Simulation summary

| compound | space group | case | method | remark | result |
|---|---|---|---|---|---|
| SrNi4Sb2 | R-3m | 121Sb Mössbauer spectrum | r2SCAN | - | chemical isomer shift of antimony with respect to InSb 2.06 mm/s; antimony nuclear quadrupole coupling e²Qq 4.11 mm/s; electric field gradient V_zz at Sb -9.36 ×10²¹ V/m²; EFG asymmetry parameter η at the Sb site 0.00 |
| Ca2LaNi3Pt6 | R-3m | - | r2SCAN | - | on-site magnetic moment m_La -0.04 μB; on-site magnetic moment m_Pt 0.09 μB |
| NPSr2Zn | P21/m | holes | HSE06 + SOC | - | thermoelectric power (TEP) at 600 K with doping of 1e+18 per cubic centimetre 562 uV/K; thermoelectric power (TEP) at 600 K with doping of 1e+19 per cubic centimetre 365 uV/K; thermoelectric power (TEP) at 600 K with doping of 1e+20 per cubic centimetre 179 uV/K; thermoelectric power (TEP) at 600 K with doping of 1e+21 per cubic centimetre 32 uV/K |
| Ca3Al3TaSi2O14 | P321 | - | r2SCAN | - | electron effective mass m_n* (density of states) 5.3 mₑ; effective density of states in the conduction band at 300 K 3.1e+20 cm⁻³; gap to the next-higher conduction band 0.20 eV; hole mass 5.2 mₑ; density of states effective mass of holes 8.8 mₑ; 300 K effective density of valence-band states N_V 6.6e+20 cm⁻³ |
| BaCoEr2O5 | Immm | - | HSE06 | doubtful | theoretical bandgap 2.1 eV |
| CaO4Ti2 | Cmcm | - | r²SCAN+U | - | phonon cutoff frequency 746 cm-1; maximum ω_LO(Γ) 738 cm-1; phonon band centre 358 cm-1; equivalent Debye temperature for the first phonon frequency moment 686 K; largest frequency gap in the phonon band structure 0 cm-1; vibrational energy at 0 K 66.5 meV/atom |
| CaCo2GeN | Cmcm | - | r2SCAN | - | electric field gradient V_zz at N 2.34 ×10²¹ V/m²; EFG asymmetry parameter η at the N site 0.84; absolute value of the nuclear quadrupole coupling constant of nitrogen 1.15 MHz; highest nuclear quadrupole resonance frequency of nitrogen 1.11 MHz |
| In3SbTe2 | P-3m1 | - | r²SCAN+rVV10 | - | electronic density of states N(E_F) with SO coupling 0.25 per eV per atom |
| (10-10) CaCuIn surface | P-62m | 12.7 Å film | r²SCAN+SOC | - | workfunction 2.8 eV |
| Ag2In3Sr3 | Cmcm | - | r2SCAN | - | optical dielectric constant (real part, 633 nm) -7.9; imaginary relative permittivity (2nk) at 633 nm 14 |
| Ca3Mn4O12Sr | Pmc21 | - | r²SCAN+U | - | formation energy -2.5 eV per atom |
| InPd14Zr | P4/mmm | - | r2SCAN | - | plasma energy 3.94 eV; root-mean-square Fermi velocity 3.23 ×10⁵ m/s; ρ_0 × λ 12.3 ×10⁻¹⁶ Ω m²; minimum plasma frequency 3.50 eV; ω_p,max 4.14 eV; ρλ product along the best axis 11.6 ×10⁻¹⁶ Ω m² |
| (001) ClI4Rb5 surface | Immm | 12.7 Å film | HSE06 | - | conduction band minimum below the vacuum level 1.4 eV |
| BeMgTe2 | P-4m2 | - | r²SCAN+rVV10 | - | B/G ratio 2.22; longitudinal acoustic velocity 4.21 km/s; transverse elastic wave velocity v_t 2.23 km/s; mean sound velocity v_m 2.49 km/s; Debye temperature (Θ_D) 246 K; minimum phonon thermal conductivity 0.53 W/(m·K) |
| (110) GeS4Si surface | I-4 | - | r²SCAN+rVV10 | - | surface formation energy 0.7 J/m² |
| BiCsF6Zn | P312 | - | PET-MAD-S 1.6 (machine-learned potential) | - | Voigt–Reuss–Hill shear modulus 7.21 GPa; aggregate Young's modulus Y (VRH) 20.00 GPa; elastic stiffness coefficient c11 51.60 GPa; elastic stiffness coefficient c12 40.95 GPa; elastic stiffness coefficient c13 18.37 GPa; elastic stiffness coefficient c33 29.73 GPa |
| CCuO5Sr2 | I4/m | - | r²SCAN shifted to the HSE06 gap | - | direct absorption onset at α = 1 μm⁻¹ 3.40 eV; theoretical absorption threshold measured from the band-gap energy 0.64 eV; direct absorption onset at α = 10 μm⁻¹ 3.43 eV; 589 nm absorption coefficient due to k-conserving transitions 0.00 per μm; ideal solar cell efficiency η (thickness L = 0.5 μm, direct absorption) 1.3 % |
| CoSrZn11 | C2/m | - | r2SCAN | - | formation energy -0.1 eV per atom |
| Ba2PtRh | Amm2 | - | r2SCAN | - | electronic density of states N(E_F) with SO coupling 0.56 per eV per atom |
| Al6Ba4O12Te | I-43m | on the lattice of Sr4Al6O12Te | PBEsol0 | - | theoretical min. direct gap 4.543 eV |
| CMgN2 | P63/mmc | copper in an interstitial position, in the growth that favours it most | r²SCAN with HSE06 band edges | further charges may be stable | defect formation energy E^f for a mid-gap Fermi level 3.92 eV |
| Bi2O2Te0.125Se0.875 | I4/mmm | random alloy | r2SCAN | - | average volume per atom 19 Å³/atom |
| F3OV | P21/c | electrons | r²SCAN + SOC | The electrons are so heavy that they may hop rather than move in bands, which the calculation assumes | thermoelectric power (TEP) at 600 K with doping of 1e+18 per cubic centimetre -833 uV/K; thermoelectric power (TEP) at 600 K with doping of 1e+19 per cubic centimetre -634 uV/K; thermoelectric power (TEP) at 600 K with doping of 1e+20 per cubic centimetre -436 uV/K; thermoelectric power (TEP) at 600 K with doping of 1e+21 per cubic centimetre -234 uV/K |
| tri-α-PbO2-type O6Ta2Zn | - | nitrogen substituting for oxygen, site 8d at 0.24 0.21 0.07 | r²SCAN with HSE06 band edges | - | PL band width W(300 K) for electron capture by the 0 state 0.73 eV |